First-principles data

r2SCAN gives Zr2MnIr3 (space group R-3m) a largest on-site spin moment (sphere-integrated) of 3.21 μ_B.

r2SCAN+rVV10 predicts that Br₆K₂Os (space group I4/mmm, No. 139) has a largest on-site spin moment (sphere-integrated) of 1.23 μ_B.